r2SCAN predicts that Al2 In1 Zr1 (space group I4̄m2, no. 119) has an energy above the ground-state hull of 61 meV/atom, a cohesive energy Ec of 4.22 eV/atom, a DOS(EF) of 0.30 per eV per atom, an unenhanced Sommerfeld coefficient γ of 2.84 mJ/(mol K²) and a crystal density of 5.69 g/cc. r2SCAN gives Al1 In1 Pd2 (space group P2₁, no. 4) an energy above the ground-state hull of 55 meV/atom, a cohesive energy Ec of 4.24 eV/atom, a DOS(EF) of 0.29 per eV per atom, an unenhanced Sommerfeld coefficient γ of 2.76 mJ/(mol K²) and a crystal density of 9.09 g/cc. r2SCAN, quasi-harmonic to first order, at constant pressure, with the electrons' part, if any predicts that Si7 Sn1 Zr8 (space group P1̄, no. 2) has a heat capacity at constant pressure at 300 K (r2SCAN) of 363 J/(mol K). a learned potential, harmonic, on a structure that the potential relaxed and DFT didn't predicts that Lu2 Mo1 O6 (space group C2/c, no. 15) has a MLIP ratio of the top to the bottom of the first phonon gap (1 if gapless) of 1.07, a zero-point energy from a machine-learned potential of 67.8 meV/atom and a vibrational contribution to the entropy at T = 298 K (ML potential) of 184.5 J/(mol K).